Computed values

With HSE06, we obtain for NH4CrCl3 [Cc] a calculated band-gap energy of 3.33 eV. With r²SCAN+U+rVV10, we obtain for Cu2Ti5O12 [P2_1/c] a calculated band-gap energy of 1.92 eV. Calculations on CsNa2Li4B7O14 [P-1] with HSE06 yield a calculated band-gap energy of 6.58 eV. With r²SCAN+D4+SOC, we obtain for Mg3Cd3SeTe5 [P3m1] a calculated band-gap energy of 1.54 eV. Calculations on Ra2N2Br [C2/c] with HSE06 yield a calculated band-gap energy of 0.00 eV. Calculations on CaTiP2O6 [P-1] with r²SCAN+U yield a calculated band-gap energy of 0.38 eV. With HSE06, we obtain for BaBeO2 [P3_121] a calculated band-gap energy of 5.80 eV. Calculations on inverse perovskite Ti3AlN (+2.4% strain applied along the [001] axis) with WC yield a calculated band-gap energy of 0.00 eV. Calculations on SmZrF7 [P2_1/c] with HSE06 (remark: 4f levels left out) yield a calculated band-gap energy of 8.63 eV. Calculations on BaIrGa3 [Pm-3m] with r²SCAN yield a calculated band-gap energy of 0.00 eV. Calculations on Cs3IrH6 [Fm-3m] with HISS+SOC yield a calculated band-gap energy of 4.32 eV. Calculations on TiV4S8 [P6_3/mmc] with HSE06 yield a calculated band-gap energy of 0.37 eV. Calculations on FePd8In2 [Immm] with r²SCAN yield a calculated band-gap energy of 0.00 eV. Calculations on IrPtSb3 [R-3] with r²SCAN yield a calculated band-gap energy of 0.00 eV. With r²SCAN, we obtain for AgCu2VSe4 [P-42m] a calculated band-gap energy of 0.85 eV. With HSE06, we obtain for Cs2ScCoBr6 [P-3m1] a calculated band-gap energy of 2.01 eV.